Calculated properties

Formula  Symmetry  Functional  Result
InGaSeTe  P-6m2  PBE+D3(BJ)  unit-cell volume 235.0 Å³; number of formula units Z 2; volume per atom 29.38 Å³
NbW₂Mo₄  C2/m  GGA-PBEsol  unit-cell volume 220.1 Å³; number of atoms in the cell 14
La₂CuO₂  I4/mmm  HSE  unit-cell volume (Z = 2) 215.8 Å³; volume per atom 21.58 Å³
C₂₈H₂₄N₂O₄Se₄  P1̄  r2SCAN+rVV10  unit-cell volume (62 atoms) 643.9 Å³
Pd₂P  Cmc2₁  GGA-PBEsol  unit-cell volume 340.8 Å³; number of atoms in the cell 24
Zr₂MnZn  P4/mmm  HSE  unit-cell volume 69.10 Å³; number of atoms in the cell 4; volume per atom 17.28 Å³
NaSnP  R3m  r2SCAN+rVV10  unit-cell volume (hexagonal axes, 9 atoms) 227.9 Å³; volume per atom 25.32 Å³
BaLaMg₆  Amm2  r²SCAN  unit-cell volume (Z = 2) 481.1 Å³
Zr₅Te₆  P6₃/mmc  r2SCAN+rVV10  unit-cell volume (22 atoms) 565.4 Å³
Zr₃V₃N  Fd3̄m  r²SCAN  unit-cell volume (112 atoms) 1808 Å³
LiVS₃  R3c  PET-MAD-S 1.6 (machine-learned potential)  unit-cell volume (hexagonal axes) 531.5 Å³; number of formula units Z 6
Ag₄Au₄Al  Cm  HSE  unit-cell volume 310.8 Å³; number of formula units Z 2